DFT results

monoclinic CsRb(SH)(SeH) [Pm, no. 6] by evGW0 from r2SCAN -> least direct gap by evGW0 5.66 eV
Na2Ba2UO2S4 [P-1], interstitial H, in the growth that favours it most by r2SCAN with HSE06 band edges -> formation energy with Fermi level in mid gap 0.73 eV